SnSiO$_{4}$ (space group P6$_{3}$mc) | MACE-MPA-0 (machine-learned potential) | volume: 22.9 Å³/atom
TaZn$_{3}$ (space group Pm-3m) | DFT-r2SCAN | volume: 14.7 Å³/atom
VI2·2H2O (space group P-1) | r2SCAN+U+rVV10 | volume: 16.9 Å³/atom
HfTiSb (space group Pnma) | DFT-r2SCAN | volume: 20.2 Å³/atom